Calculated properties

[DFT-r2SCAN] FNTh (#166): magnetic moment per formula unit = 0.00 μB
[DFT-r2SCAN] YSiB3O8 (P21/c): magnetic moment per formula unit = 0.00 μB
[HISS] Ir2O6Y (#162) (remark: other calculations of this phase find no net moment): magnetic moment per formula unit = 3.00 μB
[DFT-r2SCAN] Be2Pd (#189): magnetic moment per formula unit = 0.00 μB
[DFT-r2SCAN] CaNiAl2 (Cmcm): magnetic moment per formula unit = 0.00 μB
[DFT-r2SCAN] BBe2Fe3Nb3 (#189): magnetic moment per formula unit = 0.00 μB
[DFT-HSE06] Hf3O11Ta2 (#52): magnetic moment per formula unit = 0.00 μB
[DFT-r2SCAN] SrSi3N4 (P31c): magnetic moment per formula unit = 0.00 μB
[r²SCAN+rVV10] Ba2F2NbO3 (#107): magnetic moment per formula unit = 0.00 μB
[DFT-r2SCAN] Re2TaTi (#166): magnetic moment per formula unit = 0.00 μB
[DFT-r2SCAN] Li5AlO4 (Pmmn): magnetic moment per formula unit = 0.00 μB
[OFR2] Cr2Co3Ni3S8 (F222) (remark: another spin order may be lower): magnetic moment per formula unit = 5.70 μB
[r²SCAN+D4] 1T-HfS2: magnetic moment per formula unit = 0.00 μB
[r²SCAN+rVV10] cubic perovskite CaCl3Rb: magnetic moment per formula unit = 0.00 μB
[GAM] K2RuF6 (P-3m1) (remark: other calculations of this phase find no net moment): magnetic moment per formula unit = 2.00 μB
[DFT-PBE] orthorhombic NiSiTi: magnetic moment per formula unit = 0.00 μB
[DFT-r2SCAN] CrAgGe2 (P21): magnetic moment per formula unit = 0.00 μB
[DFT-HSE06] CdCl2O8 (#205): magnetic moment per formula unit = 0.00 μB
[MS1] Fe2N3S (#6) (remark: another spin order may be lower): magnetic moment per formula unit = 0.71 μB
[r²SCAN+U] AgUF6 (R-3): magnetic moment per formula unit = 1.00 μB
[rSCAN] IrCoAl2 (P4/mmm): magnetic moment per formula unit = 0.40 μB
[DFT-r2SCAN] AlInScTi (#139) (remark: another spin order may be lower): magnetic moment per formula unit = 1.81 μB
[DFT-HSE06] LuZnGaO4 (P2/m): magnetic moment per formula unit = 0.00 μB
[DFT-r2SCAN] LaMn2O6 (#162): magnetic moment per formula unit = 5.00 μB